First-principles data

cubic Ta<sub>3</sub>TiMn<sub>8</sub>Ga<sub>4</sub> (space group Pm-3m), lattice fixed to that of Ta<sub>3</sub>TiMn<sub>8</sub>Al<sub>4</sub>
functional: PBEsol+DMFT
γ<sub>el</sub>: 151.60 mJ/(mol K²)

HfCoNiGa (space group F-43m)
functional: PBEsol+DMFT
γ<sub>el</sub>: 13.764 mJ/(mol K²)

monoclinic Cr<sub>6</sub>Al<sub>2</sub>GaB<sub>6</sub> (space group C2/m)
functional: PBEsol+DMFT
γ<sub>el</sub>: 22.86 mJ/(mol K²)

hexagonal HfNbCS (space group P-6m2)
functional: PBEsol+DMFT
γ<sub>el</sub>: 3.436 mJ/(mol K²)

Ta2Nb7 (space group C2/m)
functional: PBEsol+DMFT
γ<sub>el</sub>: 33.633 mJ/(mol K²)

Ti3Pt2PdZn2Al (space group Amm2)
functional: PBEsol+DMFT
γ<sub>el</sub>: 15.957 mJ/(mol K²)

cubic Nb<sub>3</sub>Te (space group Pm-3n)
functional: PBEsol+DMFT
γ<sub>el</sub>: 5.848 mJ/(mol K²)

monoclinic RuCoNi (space group C2/m), (100) surface plane, 5.2 Å thick
functional: PBEsol+DMFT
γ<sub>el</sub>: 39.78 mJ/(mol K²)

FeB<sub>2</sub>, slab model of the (10-10) surface, thickness ~10 Å, Mn replacing the outermost Fe atoms
functional: PBEsol+DMFT
γ<sub>el</sub>: 6.504 mJ/(mol K²)

KCo2Se2 (space group I4/mmm)
functional: PBEsol+DMFT
γ<sub>el</sub>: 38.945 mJ/(mol K²)

trigonal SrRu<sub>2</sub>O<sub>6</sub> (space group P-31m)
functional: PBEsol+DMFT
γ<sub>el</sub>: 9.594 mJ/(mol K²)

tetragonal LaCoC<sub>2</sub> (space group P4/nmm)
functional: PBEsol+DMFT
γ<sub>el</sub>: 3.548 mJ/(mol K²)